Computed values

r2SCAN with HSE06 band edges gives the v_{S} defect in Cu2CdSnSe2S2 (Fmm2) (in the growth that favours it most) (remark: further charges may be stable) a defect formation energy at mid-gap of 1.10 eV.
r2SCAN+rVV10 with HSE06 band edges predicts that the S_{i} defect in CsPrS2 (R-3m) (in the growth that favours it most) has a defect formation energy at mid-gap of 1.21 eV.
r2SCAN+rVV10 with HSE06 band edges gives Se on Te's site in BiGeTe3 (P-31m) (in the growth that favours it most) a defect formation energy at mid-gap of 0.01 eV.
r2SCAN with HSE06 band edges predicts that Cl on S's site in Ag3PS4 (Pmn21) (site 4b at 0.22 0.66 0.57, in the growth that favours it most) (remark: further charges may be stable) has a defect formation energy at mid-gap of 1.09 eV.
r2SCAN with HSE06 band edges predicts that the Al_{Si} defect in Be2GeSiAs4 (I-4) (in the growth that favours it most) has a defect formation energy at mid-gap of 0.05 eV.
r2SCAN with HSE06 band edges predicts that the Cu_{Rb} defect in RbCu2VS4 (Ama2) (in the growth that favours it most) has a defect formation energy at mid-gap of 1.20 eV.
r2SCAN with HSE06 band edges predicts that the Bi_{i} defect in kyawthuite (BiSbO4) (C2/c) (in the growth that favours it most) (remark: further charges may be stable) has a defect formation energy at mid-gap of 2.64 eV.
r2SCAN+rVV10 with HSE06 band edges gives the v_{Ti} defect in TiS2 (R-3m) (in the growth that favours it most) (remark: further charges may be stable) a defect formation energy at mid-gap of 2.40 eV.